Computed values

Crystal; Symmetry; Theory; Remark; Result
Ca2Sn3GeP4; R-3m; r2SCAN meta-GGA; -; "elongation of the Wulff shape 1; flatness of the equilibrium crystal habit 1.57; fractional area of the dominant set of symmetry-equivalent faces on the Wulff polyhedron 52 %; Wulff-averaged surface energy 0.31 J m-2; ΔE_f (5 nm particle) -0.314 eV atom⁻¹; particle sphericity from the Wulff construction 0.83"
tetragonal Sr3Ru2O7; I4/mmm; r2SCAN meta-GGA; -; "elongation of the Wulff shape 1; flatness of the equilibrium crystal habit 1.36; fractional area of the dominant set of symmetry-equivalent faces on the Wulff polyhedron 40 %; Wulff-averaged surface energy 0.98 J m-2; ΔE_f (5 nm particle) -2.117 eV atom⁻¹; particle sphericity from the Wulff construction 0.88"
orthorhombic Ni2BiS; Pmma; r²SCAN+rVV10; -; "elongation of the Wulff shape 1.32; flatness of the equilibrium crystal habit 2.72; fractional area of the dominant set of symmetry-equivalent faces on the Wulff polyhedron 57 %; Wulff-averaged surface energy 0.49 J m-2; ΔE_f (5 nm particle) -0.161 eV atom⁻¹; particle sphericity from the Wulff construction 0.74"
hexagonal Ti2MoB6; P6/mmm; r2SCAN meta-GGA; -; "elongation of the Wulff shape 1; flatness of the equilibrium crystal habit 1.05; fractional area of the dominant set of symmetry-equivalent faces on the Wulff polyhedron 95 %; Wulff-averaged surface energy 2.359 J m-2; ΔE_f (5 nm particle) -0.693 eV atom⁻¹; particle sphericity from the Wulff construction 0.90"
Sc5Si3; P63/mcm; r2SCAN meta-GGA; -; "elongation of the Wulff shape 1; flatness of the equilibrium crystal habit 1.24; fractional area of the dominant set of symmetry-equivalent faces on the Wulff polyhedron 27 %; Wulff-averaged surface energy 1.56 J m-2; ΔE_f (5 nm particle) -0.572 eV atom⁻¹; particle sphericity from the Wulff construction 0.97"
rhombohedral Bi2AsS; R-3m; r²SCAN+rVV10; with most of the surface rearranged; "elongation of the Wulff shape 1; flatness of the equilibrium crystal habit 1.001; Wulff-averaged surface energy 0.23 J m-2; ΔE_f (5 nm particle) -0.030 eV atom⁻¹"
Zr6N; P-31m; r2SCAN meta-GGA; -; "elongation of the Wulff shape 1.13; flatness of the equilibrium crystal habit 1; fractional area of the dominant set of symmetry-equivalent faces on the Wulff polyhedron 31 %; Wulff-averaged surface energy 1.794 J m-2; ΔE_f (5 nm particle) -0.283 eV atom⁻¹; particle sphericity from the Wulff construction 0.96"
hexagonal Nb2RhGa3; P6_3/mmc; r2SCAN meta-GGA; -; "elongation of the Wulff shape 1.27; flatness of the equilibrium crystal habit 1; fractional area of the dominant set of symmetry-equivalent faces on the Wulff polyhedron 34 %; Wulff-averaged surface energy 1.91 J m-2; ΔE_f (5 nm particle) -0.307 eV atom⁻¹; particle sphericity from the Wulff construction 0.96"